Calculated properties

Q: What does DFT-HSE06 give for a Bi-for-Zr substitution (BiZr) in amorphous ZrO<sub>2</sub> (arithmetic mean over sites) (remark: this method missed its lab check; a learned potential made the glass)?
A: The vertical level above valence band (charge +1 to 0) is 3.20 eV, the vertical level below conduction band (charge +1 to 0) is 2.01 eV, the vertical level above valence band (charge 0 to +1) is 0.75 eV, the vertical level below conduction band (charge 0 to +1) is 4.46 eV, the vertical level above valence band (charge 0 to -1) is 2.61 eV and the vertical level below conduction band (charge 0 to -1) is 2.60 eV.